At the PBEsol level, La1 Pt1 Si3 (I4mm, No. 107) (using the LaPtGe<sub>3</sub> cell parameters) shows an electronic density of states near the Fermi level (within about 0.2 eV) of 0.300 states/eV per atom.